Computed values

## Hf3ZrO8 (I-42m, No. 121), hole transport
HSE06 + spin-orbit coupling results
Seebeck coefficient S at T = 600 K and doping concentration 1e+18 cm⁻³: 856 μV K⁻¹
Seebeck coefficient S at T = 600 K and doping concentration 1e+19 cm⁻³: 658 μV K⁻¹
Seebeck coefficient S at T = 600 K and doping concentration 1e+20 cm⁻³: 460 μV K⁻¹
Seebeck coefficient S at T = 600 K and doping concentration 1e+21 cm⁻³: 266 μV K⁻¹

## GaAsP (50% P)/GaAsP (68.75% P) heterojunction, (001) orientation, at the in-plane lattice constant of Al0.3125Ga0.6875P
HSE06 + spin-orbit coupling results
ΔE_c (GaAs0.3125P0.6875 relative to GaAs0.5P0.5): 0.000 eV
ΔE_v (GaAs0.5P0.5 relative to GaAs0.3125P0.6875): 0.124 eV
calculated bandgap of GaAs0.5P0.5: 1.834 eV
calculated bandgap of GaAs0.3125P0.6875: 1.958 eV

## Li2Ti6O13 (C2/m, No. 12)
r2SCAN results
phonon contribution to the Helmholtz free energy (T = 50 K): 73 meV atom⁻¹
phonon contribution to the Helmholtz free energy (T = 100 K): 72 meV atom⁻¹
phonon contribution to the Helmholtz free energy (T = 200 K): 65 meV atom⁻¹
phonon contribution to the Helmholtz free energy (T = 298 K): 52 meV atom⁻¹
phonon contribution to the Helmholtz free energy (T = 600 K): -25 meV atom⁻¹
phonon contribution to the Helmholtz free energy (T = 1000 K): -182 meV atom⁻¹

## Mg2CdO3 (P-3m1, No. 164), at 6 GPa
r2SCAN results
unit-cell edge length a: 3.041 Å
lattice constant c: 7.632 Å
mass per unit volume: 5.680 g cm⁻³
average nearest-neighbour interatomic distance: 2.130 Å
min. Mg–1NN distance: 2.088 Å
longest Mg–neighbour distance in the first coordination sphere: 2.117 Å

## Y4ScCu5(110) (P4/mmm, No. 123), 4.8 Å thick layer
HSE06 results
calculated energy gap: 0.00 eV

## MnCoNiZn (F-43m, No. 216)
HSE06 results
remark: doubtful
Hill shear modulus: 58.50 GPa
aggregate Young's modulus Y (VRH): 148.6 GPa
elastic stiffness constant C11: 145.7 GPa
elastic stiffness constant C12: 88.52 GPa
elastic stiffness constant C44: 94.07 GPa
Hill-averaged Poisson ratio: 0.270

## MgBeSi2P4 (I-4), electrons
HSE06 + spin-orbit coupling results
peak τ-scaled power factor σS²/τ at room temperature under the constraint abs(S) ≥ 100 μV K⁻¹: 2.8 ×10¹⁰ W/(m K² s)
peak τ-scaled power factor σS²/τ at 600 K under the constraint abs(S) ≥ 100 μV K⁻¹: 24 ×10¹⁰ W/(m K² s)

## Mg3WO6 (R-3)
r2SCAN results
average self-force constant of Mg: 152 N/m
average self-force constant of W: 662 N/m
average self-force constant of O: 237 N/m